First-principles data

According to PBEsol, Hf3TaC2N2 [P4/mmm, #123] has a lowest q = 0 optical phonon frequency ν_opt (minus sign if imaginary) of 109.6 cm-1, a basal-plane ρe-ph at 300 K of 18.40 μΩ·cm, a phonon-limited resistivity along the c axis at 300 K of 20.12 μΩ·cm, an electron-phonon coupling constant λ of 0.685 and an electron MFP at 300 K of 5.385 nm.

According to r2SCAN, Ni14CuZn intermetallic [Amm2, #38] has a number of 3d electrons per nickel atom in filled states of 8.8, a mean energy of the filled nickel 3d states measured from the Fermi level of -2.23 eV, a number of 3d electrons per copper atom in filled states of 9.8, a mean energy of the filled copper 3d states measured from the Fermi level of -3.13 eV, a number of 3d electrons per zinc atom in filled states of 10 and a mean energy of the filled zinc 3d states measured from the Fermi level of -7.51 eV.

At the EAM (force field) level, CuAl4 intermetallic [R-3m, #166] shows a lowest q = 0 optical phonon frequency ν_opt (minus sign if imaginary) of 72.40 cm-1.

According to r2SCAN+rVV10 with HSE06 band edges, hexagonal GaN(10-10) contacted by tetragonal NbP(001) (remark: this method failed a lab check: a barrier's change between two metals on one substrate) has an electron barrier height of 1.17 eV and a hole barrier height of 2.03 eV.

At the r2SCAN+rVV10 level, Cmcm Hf3AlN(001) on P4/nmm NdOCl(001) shows a shortest interfacial contact distance of 2.61 Å and an interface dipole Δ of 0.29 eV.

According to r2SCAN, Y3Co2Ga9 intermetallic [Immm, #71] has a density of electronic states at εF of 0.19 per eV per atom.

According to r2SCAN, the (101) face of CaRhIn4 intermetallic [Pmma, #51] has a surface formation energy of 0.89 J/m2.

According to r2SCAN, Ba3Ga2Ge4O14 [P321] (at 300 K) has a phonon thermal conductivity in the a direction inside one 100 nm grain of 2.3 W/m-K, a κL along b in a single 100 nm grain of 2.3 W/m-K and a grain-interior phonon thermal conductivity parallel to c at 100 nm grain size of 3.2 W/m-K.

At the r2SCAN+U+rVV10 level, Cs3FeBr5 (cesium iron bromide) [I4/mcm, #140] shows an E_hull of 10 meV/atom and a mass density of 4.14 g/cm³.

At the r2SCAN level, Pd5TlTe (palladium thallium telluride) [P4/mmm, #123] shows an imaginary part of the interband dielectric function at 3 eV of 8.8 and an imaginary part of the interband dielectric function at 5 eV of 5.7.

At the r2SCAN+rVV10 level, a film of cubic KCl(100) on cubic ErNiSb(100) shows a separation work of 0.717 J/m2, a shortest interfacial contact distance of 2.68 Å and an interface dipole Δ of -2.50 eV.

At the r2SCAN level, YPdPt4 intermetallic [F-43m, #216] shows an intraband plasma frequency of 4.06 eV, a square root of the mean-square Fermi velocity of 4.49 ×10⁵ m/s and a ρλ of 14.9 ×10⁻¹⁶ Ω m².